DFT results

We ran r²SCAN on Ce3Ga (space group Pm-3m) and found that its enthalpy of formation is -0.33 eV per atom. We ran optB88-vdW on zero-dimensional perovskite PbCs4Br6 and found that its enthalpy of formation is -1.68 eV per atom. When tetragonal TiVCu2 intermetallic (space group P4/nmm) is calculated with r²SCAN, the enthalpy of formation is -0.04 eV per atom. When monoclinic Hf3VMoC5 (hafnium vanadium molybdenum carbide) (space group Cm) is calculated with GGA-PBEsol, the enthalpy of formation is -0.64 eV per atom. When ScAgSi (space group P21/m) is calculated with r²SCAN, the enthalpy of formation is -0.56 eV per atom. When tetragonal Mg2RhCuSb2 (magnesium rhodium copper antimonide) (space group P-4m2) is calculated with r2SCAN+rVV10, the enthalpy of formation is -0.46 eV per atom. When rhombohedral Rb3Sc3ThTe8 (rubidium scandium thorium telluride) (space group R-3m) is calculated with r2SCAN+rVV10, the enthalpy of formation is -1.46 eV per atom. When Ba3Ag2Zn2 (space group Immm) is calculated with r²SCAN, the enthalpy of formation is -0.23 eV per atom. When tetragonal Ba4CuAuBi2 intermetallic (space group P4/mmm) is calculated with PET-OMat-S (machine-learned potential), the enthalpy of formation is -0.66 eV per atom. When PdWP2 (space group P63/mmc) is calculated with GGA-PBEsol, the enthalpy of formation is -0.46 eV per atom. When triclinic KSn2VBr8 (potassium tin vanadium bromide) (space group P-1) is calculated with r2SCAN+U+rVV10, the enthalpy of formation is -1.07 eV per atom. We ran r2SCAN+U on trigonal Ra3MnSn2O9 (radium manganese tin oxide) (space group P-3m1) and found that its enthalpy of formation is -2.38 eV per atom. We ran r²SCAN on monoclinic MgRh2Zn6 intermetallic (space group C2/m) and found that its enthalpy of formation is -0.31 eV per atom. When monoclinic Cd2K2TeO6 (space group C2/m) is calculated with r²SCAN, the enthalpy of formation is -1.49 eV per atom. We ran r2SCAN+rVV10 on rhombohedral PbK2GeBr6 (space group R3) and found that its enthalpy of formation is -1.26 eV per atom. We ran r2SCAN+U+rVV10 on monoclinic TlMnBr6 (thallium manganese bromide) (space group C2/m) and found that its enthalpy of formation is -0.66 eV per atom. We ran r²SCAN on trigonal BeAl2C2 (beryllium aluminum carbide) (space group P-3m1) and found that its enthalpy of formation is -0.20 eV per atom. We ran GGA-PBEsol on TaNb2W4Ti (space group R-3m) and found that its enthalpy of formation is -0.05 eV per atom. When orthorhombic Ga4AlAs5 (gallium aluminum arsenide) (space group Imm2) is calculated with PET-OMat-S (machine-learned potential), the enthalpy of formation is -0.36 eV per atom. We ran r2SCAN+rVV10 on monoclinic C7H8ClNO2 (space group P21/c) and found that its enthalpy of formation is -0.39 eV per atom. We ran r²SCAN on monoclinic Sr2Ag2Ga intermetallic (space group C2/m) and found that its enthalpy of formation is -0.33 eV per atom. When rhombohedral NaBiS2 (sodium bismuth sulfide) (space group R3m) is calculated with HSE06, the enthalpy of formation is -0.73 eV per atom. When monoclinic Nb5Ag3 intermetallic (space group C2/m) is calculated with GGA-PBEsol, the enthalpy of formation is 0.29 eV per atom. We ran r2SCAN+U on rhombohedral Cs4CaNi3F12 (cesium calcium nickel fluoride) (space group R-3m) and found that its enthalpy of formation is -2.92 eV per atom.